DFT results

Chlorine on the selenium site in RuPSe [#14] was studied in HSE06, where its transition level above valence band (+1/0) equals 0.31 eV, its transition level below conduction band (+1/0) equals 0.51 eV, its transition level above valence band (0/-1) equals 0.60 eV and its transition level below conduction band (0/-1) equals 0.22 eV.

Within DD-RSH-CAM, O vacancy in wolframite-type ScNbO4 [P2/c] (site 4g at 0.28 0.39 0.06) (remark: further charges may be stable) is found to have a transition level above valence band (+2/+1) of 4.29 eV, a transition level below conduction band (+2/+1) of 2.02 eV, a transition level above valence band (+1/0) of 4.62 eV and a transition level below conduction band (+1/0) of 1.68 eV.

Within r2SCAN, copper in an interstitial position in a-AlHfO (atomic ratio Al:Hf:O = 25:12.5:62.5) (mean over sites) (remark: the same calculation in HSE06 failed its lab check; a learned potential made the glass) is found to have a transition level above valence band (+3/+2) of -0.45 eV, a transition level above valence band (+2/+1) of 1.37 eV, a transition level above valence band (+1/0) of 4.10 eV, a transition level above valence band (0/-1) of 3.51 eV and a transition level above valence band (+1/-1) of 3.81 eV.

Within HSE06, carbon on the oxygen site in In<sub>6</sub>TeO<sub>12</sub> [#148] (site 18f at 0.03 0.18 0.88) (remark: further charges may be stable) is found to have a transition level above valence band (+1/0) of 2.86 eV and a transition level below conduction band (+1/0) of 0.01 eV.

La on Ge's site in amorphous GeO2 (mean over sites) was studied in HSE06 (remark: this method failed its lab check; a learned potential made the glass), where its transition level above valence band (0/-1) equals 2.33 eV and its transition level below conduction band (0/-1) equals 2.90 eV.

Antisite nitrogen on the silicon sublattice in chalcopyrite BeSiN<sub>2</sub> was studied in HSE06, where its transition level above valence band (+1/0) equals 2.97 eV, its transition level below conduction band (+1/0) equals 1.90 eV, its transition level above valence band (0/-1) equals 3.61 eV and its transition level below conduction band (0/-1) equals 1.25 eV.

An oxygen interstitial in NbCuO<sub>3</sub> [#14] was studied in r2SCAN with HSE06 band edges (remark: further charges may be stable), where its transition level above valence band (0/-1) equals 0.74 eV, its transition level below conduction band (0/-1) equals 1.08 eV, its transition level above valence band (-1/-2) equals 1.12 eV and its transition level below conduction band (-1/-2) equals 0.69 eV.

Indium on the germanium site in Ca<sub>3</sub>Ge<sub>4</sub> [#176] (site 6h at 0.37 0.06 0.25) was studied in r2SCAN with HSE06 band edges, where its transition level above valence band (0/-1) equals 0.38 eV and its transition level below conduction band (0/-1) equals 0.32 eV.